[vdW-DF-C09] Zr₂S₃Te (P3m1) (remark: without LO-TO splitting): ω_max(Γ) = 335 cm^-1
[bond-order (force field)] Cd3ZnTe4 (Amm2), +3% uniaxial strain along [100], other dimensions held (remark: without LO-TO splitting): ω_max(Γ) = 213 cm^-1